First-principles data

Task: estimate the r2SCAN+rVV10 with HSE06 band edges result for an arsenic atom occupying a sulfur lattice site (As_S) in Hf1 P2 S6 (Fdd2, No. 43) (site 16b at 0.01 0.23 0.17).
Answer: zero phonon line (hole capture at charge -1) 1.77 eV, relaxation energy (hole capture at charge -1) 0.48 eV, mean phonon energy (hole capture at charge -1) 40 meV, lower bound on the Huang Rhys factor (hole capture at charge -1) 11.9, classical barrier to nonradiative capture (hole capture at charge -1) 0.87 eV and emission peak if radiative (hole capture at charge -1) 1.29 eV

Q: What does PET-MAD-S 1.6 (machine-learned potential) give for Ti4MoWC4 (Pm) (-0.75% biaxial strain in the (001) plane)?
A: The lowest optical phonon at the zone centre (negative if imaginary) is 110.0 cm⁻¹.

Q: What does HSEsol give for MgIr2Al3 (P4/mmm)?
A: The calculated band gap is 0.00 eV.

Q: What does r2SCAN+U+rVV10 give for RbTiVBr6 (C2/c)?
A: The effective density of valence states at 300 K is 1.3e+21 per cm³, the distance to the next valence band of its spin is 0.00 eV and the distance to the valence top of the other spin is 1.66 eV.

Q: What does MACE-MPA-0 (machine-learned potential) give for Mo1 N4 Ti3 (R-3m, No. 166) (remark: without LO-TO splitting)?
A: The highest zone-center phonon frequency is 542 cm⁻¹.

Q: What does r2SCAN+rVV10 give for Cr1 Hf3 Se8 (R-3m, No. 166) (at 300 K) (remark: metallic, and in good metals electrons carry most of the heat; the lattice part leaves out scattering by electrons, so may be too high)?
A: The lattice thermal conductivity within one 100 nm grain (a) is 4.0 W/(m K), the lattice thermal conductivity within one 100 nm grain (b) is 4.0 W/(m K) and the lattice thermal conductivity within one 100 nm grain (c) is 0.81 W/(m K).

Q: What does r2SCAN give for C1 Si1 V3 (Pnma, No. 62)?
A: The electrons per atom (filled shells, V 3d) is 4.0, the band centre from the Fermi level (filled shells, V 3d) is -2.48 eV, the electrons per atom (filled shells, Si 3p) is 3.0, the band centre from the Fermi level (filled shells, Si 3p) is -3.91 eV, the electrons per atom (filled shells, C 2p) is 3.3 and the band centre from the Fermi level (filled shells, C 2p) is -4.61 eV.

Task: estimate the r2SCAN result for Co1 Pt1 Se4 (P1, No. 1).
Answer: density of states within about 0.4 eV of the Fermi level 0.354 states/eV per atom

Q: What does r2SCAN give for Lu4 O5 (P1, No. 1)?
A: The calculated band gap is 1.33 eV.

Task: estimate the HSE06 result for Sn1 Te1 Y2 (P4/mmm, No. 123).
Answer: calculated band gap 0.00 eV

Q: What does r2SCAN+SOC give for Cu1 In1 S5 Zn3 (P1, No. 1)?
A: The valence spin splitting is 0.00 meV and the conduction spin splitting is 0.00 meV.

Q: What does r2SCAN give for Ga1 Ir2 La1 P1 (P4/nmm, No. 129) (remark: metallic, and in good metals electrons carry most of the heat)?
A: The bulk over shear modulus is 3.17, the longitudinal sound speed is 4.56 km/s, the transverse sound speed is 2.15 km/s, the mean sound speed is 2.42 km/s, the Debye temperature is 276 K and the minimum lattice thermal conductivity is 0.73 W/(m K).

Task: estimate the r2SCAN result for B2 Hf2 Ru1 (P4/mbm, No. 127).
Answer: unscreened plasma energy of free electrons 3.04 eV, least unscreened plasma energy over polarisations 2.17 eV, lowest plasmon 20.38 eV, sunlight absorbed by an opaque piece 46 %, daylight through a 10 nm film 22 % and width of hyperbolic range 0.00 eV

Task: estimate the r2SCAN+U result for Ca3 Co1 Ir1 O6 (C2/c, No. 15).
Answer: mean phonon frequency (Ca) 210 cm-1, mean phonon frequency (Co) 174 cm-1, mean phonon frequency (Ir) 194 cm-1 and mean phonon frequency (O) 395 cm-1

Task: estimate the r2SCAN+rVV10 result for C₁₅H₁₁NO₄ (P-1, No. 2).
Answer: volume 9.2 Å³ per atom

Q: What does PET-MAD-S 1.6 (machine-learned potential) give for CdGa2Se2Te2 (C2)?
A: The formation energy is -0.61 eV per atom.

Q: What does r2SCAN give for Ca1 Zn5 Zr4 (P4/mmm, No. 123) (remark: metallic, and in good metals electrons carry most of the heat)?
A: The bulk over shear modulus is 1.97, the longitudinal sound speed is 4.92 km/s, the transverse sound speed is 2.71 km/s, the mean sound speed is 3.02 km/s, the Debye temperature is 335 K and the minimum lattice thermal conductivity is 0.80 W/(m K).

Q: What does r2SCANh give for Ca2 O8 Os3 (Cm, No. 8)?
A: The calculated least direct gap is 1.32 eV and the density is 8.03 g/cm³.

Q: What does r2SCAN+SOC give for C₁₀H₁₁N₃O₅ (P-1, No. 2)?
A: The valence spin splitting is 0.00 meV, the valence spin splitting coefficient α is 0.00 eV Å, the conduction spin splitting is 0.00 meV and the conduction spin splitting coefficient α is 0.00 eV Å.

Q: What does r2SCAN+rVV10 shifted to the HSE06 gap give for NiMn2Te2 (Ibam)?
A: The refractive index at long wavelengths is 3.85, the electronic permittivity is 14.8, the refractive index at 589 nm is 4.41, the birefringence at long wavelengths is 0.174, the birefringence at 589 nm is 0.436 and the onset of direct absorption at 1 per μm is 1.18 eV.

Q: What does r2SCAN+rVV10 give for Bi6 Ca5 Sr1 (P2/m, No. 10)?
A: The states at Fermi level with spin-orbit coupling is 0.29 per eV per atom.

Task: estimate the PBEsol+SOC result for CdPo (F-43m).
Answer: calculated band gap 0.00 eV

Q: What does r2SCAN give for As2 N1 V4 (Pbam, No. 55)?
A: The formation energy is -0.75 eV per atom.

Q: What does r2SCAN give for Tl6PuO12 (R-3)?
A: The magnetisation is 0.051 T and the spin polarisation at Fermi level is 5 %.

Q: What does r2SCAN give for LaY2Sn (P4/mmm)?
A: The states at the Fermi level per eV per atom of its element (La 5d) is 1.26, the states at the Fermi level per eV per atom of its element (La 4f) is 0.11, the states at the Fermi level per eV per atom of its element (Y 4d) is 0.90, the states at the Fermi level per eV per atom of its element (Sn 5s) is 0.010 and the states at the Fermi level per eV per atom of its element (Sn 5p) is 0.22.

Q: What does r2SCAN with HSE06 band edges give for a fluorine atom occupying a sulfur lattice site (F_S) in Ag2 Cd1 S4 Si1 (Pmn2₁, No. 31) (site 2a at 0 0.39 0.87, in the growth that favours it most)?
A: The formation energy with Fermi level at valence band top (charge +1) is 0.04 eV, the formation energy with Fermi level at valence band top (charge 0) is 1.87 eV and the formation energy with Fermi level at valence band top (charge -1) is 3.18 eV.

Q: What does r2SCAN give for C12H28NiP2Se4 (P21/c) (at 1.5 GPa)?
A: The mean electron effective mass is 2.39 electron masses.

Task: estimate the r2SCAN+U+rVV10 shifted to the HSE06 gap result for Br6 Cs1 Ir1 Ni1 (P312, No. 149).
Answer: onset of direct absorption at 1 per μm 3.27 eV, calculated onset above band gap 0.07 eV, onset of direct absorption at 10 per μm 3.55 eV, direct absorption at 589 nm 0.00 per μm and efficiency of an ideal solar cell 0.5 μm thick by direct absorption 2.3 %

Task: estimate the PBE0 result for a hydrogen–carbon defect pair (Hᵢ–C_N) in sinoite (disilicon dinitride oxide) (remark: C_N–H_i(-2) is lower with its parts further apart).
Answer: binding energy (positive if they attract) (C_N(-1) + H_i(-1) → C_N–H_i(-2)) -0.61 eV

Task: estimate the PBEsol result for the (001) surface of Ag4SnSe5 (I4/m) (8.2 Å film).
Answer: density of states within about 0.2 eV of the Fermi level 0.563 states/eV per atom

Q: What does HSE06 give for a vanadium atom occupying a copper lattice site in Ba1 Cu2 F2 Se2 Sr1 (P4mm, No. 99)?
A: The transition level above valence band (+2/+1) is 0.28 eV, the transition level below conduction band (+2/+1) is 2.24 eV, the transition level above valence band (+1/0) is 1.44 eV, the transition level below conduction band (+1/0) is 1.09 eV, the transition level above valence band (0/-1) is 2.20 eV and the transition level below conduction band (0/-1) is 0.32 eV.

Task: estimate the HSE06 result for F1 Fe1 O3 Se1 (P2₁/c, No. 14).
Answer: electronic permittivity 3.76, refractive index 1.94, birefringence 0.204, reflectance below the gap 0.102 and electronic polarisability 8.87 Å³ per formula unit